DFT-r2SCAN run on SrAg2GaSn (Imm2) finished: unit-cell volume = 235.2 Å³, number of formula units Z = 2
PET-MAD-S 1.6 (machine-learned potential) run on tetragonal Al (#139) finished: unit-cell volume (2 atoms) = 31.86 Å³
MACE-MPA-0+D3(BJ) (machine-learned potential) run on monoclinic TeSe (#5) (remark: doubtful: it relaxed to a cell whose proportions differ from the given one's by over 8%) finished: unit-cell volume = 330.2 Å³, number of atoms in the cell = 12, volume per atom = 27.52 Å³
DFT-HSE06 run on tetragonal Ti4AgAl5 (#123) finished: unit-cell volume = 161.2 Å³, number of formula units Z = 1, volume per atom = 16.12 Å³
DFT-r2SCAN run on NaAlSe2S (Cm) finished: unit-cell volume = 237.7 Å³, number of atoms in the cell = 10
PET-MAD-S 1.6 (machine-learned potential) run on monoclinic Ag3Zn2F8 (#12) finished: unit-cell volume (26 atoms) = 374.9 Å³, volume per atom = 14.42 Å³
DFT-PBE run on trigonal NbSiCSn (#156) finished: unit-cell volume = 137.2 Å³, number of atoms in the cell = 8
DFT-PBE run on monoclinic SrZrO3 (#8) finished: unit-cell volume (30 atoms) = 463.1 Å³